First-principles data

compound & space group & system & theory & remark & result \\
\hline
Ni$_2$Ba$_2$ClF$_7$ & P2$_1$/m & (001) surface plane, Cl termination above Ba, from the bulk band edges & HSE06 & - & surface ionization energy 7.20 eV \\
calcium platinum oxide Ca$_2$Pt$_3$O$_8$ & R$\bar{3}$m & (20$\bar{2}$5) surface plane, Ca termination above O, from the bulk band edges & r2SCAN & - & surface ionization energy 4.93 eV \\
Ag$_3$SbF$_{12}$ & P$\bar{1}$ & (001) surface plane, F termination above F and F, from the bulk band edges & HSE06 & - & surface ionization energy 9.69 eV \\
Cd$_3$SeS$_2$ & Fdd2 & (132) surface plane, Cd$_3$SeS$_2$ termination above Cd$_3$SeS$_2$, from the bulk band edges & HSE06 & - & surface ionization energy 6.50 eV \\
trirutile nickel tantalate & - & (100) surface plane, 9.5 Å thick film & PBEsol & - & surface ionization energy 6.77 eV \\
Cu(IO$_3$)$_2$ (copper iodate) & P2$_1$/m & (100) surface plane, O termination above I and 4 O, from the bulk band edges & r2SCAN+rVV10 & - & surface ionization energy 6.89 eV \\
TiSe$_3$ (titanium triselenide) & P2$_1$/m & (100) surface plane, Se termination above Se and Ti, from the bulk band edges & HSE06 & - & surface ionization energy 4.91 eV \\
cesium rubidium gold chloride CsRbAuCl & R3m & (11$\bar{2}$0) surface plane, 9.6 Å thick film & r2SCAN+D3(BJ) & - & surface ionization energy 4.64 eV \\
Rb2LiTbCl6 & Fm-3m & (111) surface & r2SCAN & 4f levels left out & surface ionization energy 6.65 eV \\
OsBr4 & Pbca & (011) surface, ending in Br over Br, OsBr3 and OsBr3, from the bulk band edges & HSE06 & - & surface ionization energy 6.70 eV \\
MgCuAs & P4/nmm & (100) surface, ending in half a plane of MgCuAs over MgCuAs, from the bulk band edges & HSE06 & - & surface ionization energy 4.07 eV \\
CaGeP$_2$O$_8$ & C2/m & (11$\bar{2}$) surface plane, O termination above O, from the bulk band edges & r2SCAN & - & surface ionization energy 8.18 eV \\
Ruddlesden–Popper In$_2$La$_2$BaO$_7$ & - & (100) surface plane, a half layer of O termination above 2 O, from the bulk band edges & r2SCAN & - & surface ionization energy 6.03 eV \\
ErCu3Fe4O12 & Im-3 & (100) surface, ending in half a plane of Fe over 2 O, from the bulk band edges & HSE06 & 4f levels left out & surface ionization energy 7.37 eV \\
BiSe2 & C2/m & (31-2) surface, ending in Se over Se, Se and Bi, from the bulk band edges & HSE06 & - & surface ionization energy 5.32 eV \\
Ba2CaTeO6 & Fm-3m & (100) surface, ending in CaTeO4 over O, from the bulk band edges & HSE06 & - & surface ionization energy 6.32 eV \\
Ba$_2$P$_2$TeO$_9$ & P$\bar{1}$ & (011) surface plane, O termination above O and Te, from the bulk band edges & r2SCAN & - & surface ionization energy 6.62 eV \\
green phase Y211 & - & (001) surface plane, Cu termination above 2 O, from the bulk band edges & r2SCAN & - & surface ionization energy 4.33 eV \\
La2GaN3 & C2/c & (010) surface, ending in half a plane of Ga4N2 over La2N3, from the bulk band edges & HSE06 & - & surface ionization energy 4.25 eV \\
Na$_2$MnP$_2$O$_7$ (sodium manganese pyrophosphate) & P$\bar{1}$ & (100) surface plane, O termination above MnO, from the bulk band edges & HSE06 & - & surface ionization energy 5.59 eV \\
PtSn$_2$S$_5$Se & - & neutral missing tin atom (v$_\text{Sn}$) (next to 6 S) in a sheet, 27-atom supercell & HSE12 & doubtful & ionization energy 6.24 eV \\
CsSb$_2$F$_7$ & C2/c & (010) surface plane, 2 F termination above F, from the bulk band edges & r2SCAN & - & surface ionization energy 7.36 eV \\
rubidium palladium oxide Rb$_2$PdO$_2$ & Immm & (010) surface plane, 6.1 Å thick film & PBEsol & - & surface ionization energy 1.06 eV \\
Ga$_5$O$_6$N & C2/m & (100) surface plane & r2SCAN+rVV10 & - & surface ionization energy 7.99 eV \\
AgTi$_4$P$_6$O$_{24}$ & P$\bar{1}$ & (100) surface plane, O (out of AgO$_2$) termination above O, from the bulk band edges & r2SCAN & - & surface ionization energy 8.35 eV \\
delafossite RhAgO$_2$ & R$\bar{3}$m & (10$\bar{1}$1) surface plane, a half layer of Ag termination above O, from the bulk band edges & r2SCAN & - & surface ionization energy 5.58 eV \\
BiNiO$_3$ (bismuth nickelate) & P2$_1$/m & (121) surface plane, 3 O termination above O, from the bulk band edges & r2SCAN+U & - & surface ionization energy 6.28 eV \\
Tl2HgSnSe4 & I-42m & (110) surface & r2SCAN & - & surface ionization energy 4.70 eV \\
BaAl$_2$O$_7$B$_2$ & R32 & (0001) surface plane, a half layer of Ba termination above O$_3$B, from the bulk band edges & r2SCAN & - & surface ionization energy 4.43 eV \\
potassium silver selenide KAgSe & P4/nmm & (100) surface plane, a half layer of KAgSe termination above KAgSe, from the bulk band edges & r2SCAN+rVV10 & - & surface ionization energy 4.11 eV \\
AgHfF5 & Immm & (001) surface, ending in F over AgHfF3, from the bulk band edges & r2SCAN & - & surface ionization energy 7.31 eV \\
SrH2S2 & - & sheet, two layers, turned 180°, H over H & HSE06+D3 & - & ionization energy 6.02 eV \\